Calculated properties

formula, symmetry, system, method, γel [mJ/(mol K²)]
TiPtGe, P21/m, on the lattice of VPtGe, PBEsol+DMFT, 4.953
Fe2ZnSi, P4/mmm, +3% uniaxial strain along [001], PBEsol+DMFT, 27.940